r2SCAN predicts that RhPtCuGa (F4̄3m) has a volume of the unit cell (Z = 4) of 215.0 Å³.